Calculations on a substitutional Mo impurity at the Si site in 3C-silicon carbide (in the growth that favours it most) with r2SCAN with HSE06 band edges yield a formation energy with Fermi level at valence band top (charge +2) of 1.28 eV, a formation energy with Fermi level at valence band top (charge +1) of 2.18 eV, a formation energy with Fermi level at valence band top (charge 0) of 3.63 eV and a formation energy with Fermi level at valence band top (charge -1) of 6.52 eV.
With r2SCAN, we obtain for a substitutional As impurity at the N site in wurtzite aluminum nitride (remark: As_N can rearrange into a lower defect; at or just beyond a band edge in HSE06) a transition level above valence band (0/-1) of 5.09 eV.
Calculations on an YOF(0001) (R3̄m)/Nb₂O₅(001) (C2/c) junction with r2SCAN+rVV10 yield a work of separation of 0.71 J/m², a shortest distance across of 2.07 Å and an interface dipole of -1.11 eV.
With r2SCAN+rVV10, we obtain for CsOPS₂ (space group Pnna) a volume of 26.1 Å³/atom.
With PBEsol, we obtain for BaSnTe₂ (space group R3̄m) (remark: without LO-TO splitting) a top optical phonon of 117 cm-1.
With r2SCAN, we obtain for MgN₆Si₂Sr₄ (space group Fddd) (at 300 K) a median speed (heat carriers along the worst direction) of 2.0 km/s and a median lifetime (heat carriers along the worst direction) of 4.7 ps.
Calculations on K3Fe(CN)6 (space group P21/c) with r2SCAN yield a nearest neighbours (C–N) of 1.16 Å, a nearest neighbours (Fe–C) of 1.91 Å and a nearest neighbours (K–N) of 2.77 Å.
Calculations on AlO₆TiV₂ (space group R3) with r2SCAN+U yield a net moment of 0.00 μB/atom.
With PET-OMat-S (machine-learned potential), we obtain for stannite-type Cu₂GeHgS₄ an energy of formation of -0.29 eV/atom.
Calculations on Cu3Co3Te2O12 (space group I213) with r2SCAN+U yield a magnetisation of 0.32 T.
With r2SCAN, we obtain for CuMnZn₂ (space group Fm3̄m) a states at the Fermi level per eV per atom of its element (Mn 3d) of 0.55, a states at the Fermi level per eV per atom of its element (Cu 3d) of 0.11 and a states at the Fermi level per eV per atom of its element (Zn 3d) of 0.008.
With r2SCAN, we obtain for AuNaO₁₄S₄ (space group P2₁/c) a gap slope with pressure of -25.6 meV/GPa, a computed gap slope with log volume of 0.40 eV, a computed least direct gap slope with log volume of 0.40 eV and a hydrostatic bulk modulus of 15.6 GPa.
Calculations on a Pt(100) (Fm3̄m)/Mo₂B(001) (I4/mcm) junction with r2SCAN+rVV10 yield a work of separation of 6.46 J/m², a shortest distance across of 2.63 Å and a contact potential of 0.874 eV.
Calculations on Cd₂Rh (space group P4/mmm) with PBEsol+DMFT yield a largest lasting moment of a d shell in the paramagnet of 0.054 μB, a largest instantaneous moment of a d shell of 1.008 μB and a mass enhancement of the quasiparticles of 1.093.
With EAM (force field), we obtain for Ag₃Au₂ (space group C2/m) (remark: without LO-TO splitting) a top optical phonon of 165 cm-1.
Calculations on Al₅Sb₃Te₃ (space group Pmm2) with r2SCAN+rVV10 and r2SCAN yield a largest shear thickness coupling k2 of 0.5 %, a largest clamped film e31f of 0.09 C/m² and a largest harvesting figure of 0.08 GPa.
Calculations on Pu2SbTe (space group P4/mmm) with r2SCAN+rVV10 yield a plasma frequency of 1.76 eV, a rms Fermi velocity of 1.52 ×10⁵ m/s, a resistivity times mean free path of 29.5 ×10⁻¹⁶ Ω m², a lowest plasma frequency of 1.41 eV, a highest plasma frequency of 1.92 eV and a resistivity times mean free path along best axis of 25.3 ×10⁻¹⁶ Ω m².
With r2SCAN shifted to the HSE06 gap, we obtain for O₁₂Se₂Ta₃Tl (space group P3̄m1) a refractive index at 589 nm (across c) of 2.13 and a refractive index at 589 nm (along c) of 1.95.
With r2SCAN, we obtain for Ca5As4P4 (space group C2/m) an energy of formation of -1.05 eV/atom.
With PET-OMAD-S (machine-learned potential), we obtain for BeCd₂S₂Te (space group P3m1) a lowest optical phonon at the zone centre (negative if imaginary) of 41.05 cm⁻¹.
With SevenNet-0 (machine-learned potential), we obtain for Pt₅V₃ (space group Cmmm) a bulk modulus of 246 GPa.
With evGW@r2SCAN, we obtain for β-selenium dioxide (space group Pmc2₁) (-1.6% biaxial strain in the (001) plane) a computed smallest direct gap of 6.566 eV.
Calculations on CuGeY₂ (space group Amm2) with r2SCAN yield an electrons per atom (filled shells, Y 4d) of 2.0, a band centre from the Fermi level (filled shells, Y 4d) of -1.95 eV, an electrons per atom (filled shells, Cu 3d) of 9.7, a band centre from the Fermi level (filled shells, Cu 3d) of -3.29 eV, an electrons per atom (filled shells, Ge 4s) of 1.4 and a band centre from the Fermi level (filled shells, Ge 4s) of -8.64 eV.
Calculations on Cs5RbIn2Bi2As2 (space group Cm) with r2SCAN+rVV10 yield a shear modulus of 6 GPa and a Young's modulus of 16 GPa.